Task: estimate the r2SCAN+rVV10 result for Ga1 La3 O1 (C2/m) (remark: metallic, and in good metals electrons carry most of the heat).
Answer: bulk over shear modulus 1.69, longitudinal sound speed 3.40 km/s, transverse sound speed 1.96 km/s, mean sound speed 2.17 km/s, Debye temperature 211 K and minimum lattice thermal conductivity 0.43 W/(m K)

Task: estimate the r2SCAN result for Hf1 Ir1 Pt1 Rh1 (Pmmm) (remark: metallic, and in good metals electrons carry most of the heat).
Answer: bulk over shear modulus 1.74, longitudinal sound speed 5.11 km/s, transverse sound speed 2.91 km/s, mean sound speed 3.24 km/s, Debye temperature 387 K and minimum lattice thermal conductivity 0.98 W/(m K)

Task: estimate the r2SCAN result for TiPdAuAl (F-43m) (remark: metallic, and in good metals electrons carry most of the heat).
Answer: bulk over shear modulus 6.31, longitudinal sound speed 4.47 km/s, transverse sound speed 1.62 km/s, mean sound speed 1.84 km/s, Debye temperature 218 K and minimum lattice thermal conductivity 0.68 W/(m K)

Task: estimate the r2SCAN+rVV10 result for C$_{13}$H$_{19}$NO$_4$ (P2$_1$).
Answer: bulk over shear modulus 1.87, longitudinal sound speed 4.32 km/s, transverse sound speed 2.41 km/s, mean sound speed 2.68 km/s, Debye temperature 401 K and minimum lattice thermal conductivity 1.3 W/(m K)

Q: What does r2SCAN give for Co2 Cr3 N1 (P4$_1$32) (remark: metallic, and in good metals electrons carry most of the heat)?
A: The bulk over shear modulus is 1.64, the longitudinal sound speed is 6.60 km/s, the transverse sound speed is 3.83 km/s, the mean sound speed is 4.25 km/s, the Debye temperature is 571 K and the minimum lattice thermal conductivity is 1.6 W/(m K).

Task: estimate the r2SCAN result for As2 Bi1 P3 Y6 (C2/m) (remark: metallic, and in good metals electrons carry most of the heat).
Answer: bulk over shear modulus 1.48, longitudinal sound speed 5.27 km/s, transverse sound speed 3.14 km/s, mean sound speed 3.48 km/s, Debye temperature 355 K and minimum lattice thermal conductivity 0.76 W/(m K)

Task: estimate the r2SCAN result for YNiCuSn (F-43m) (remark: metallic, and in good metals electrons carry most of the heat).
Answer: bulk over shear modulus 2.79, longitudinal sound speed 4.53 km/s, transverse sound speed 2.23 km/s, mean sound speed 2.50 km/s, Debye temperature 288 K and minimum lattice thermal conductivity 0.75 W/(m K)

Q: What does r2SCAN give for Re3 S6 Tl2 (C2/c)?
A: The bulk over shear modulus is 2.01, the longitudinal sound speed is 2.99 km/s, the transverse sound speed is 1.63 km/s, the mean sound speed is 1.82 km/s, the Debye temperature is 193 K and the minimum lattice thermal conductivity is 0.44 W/(m K).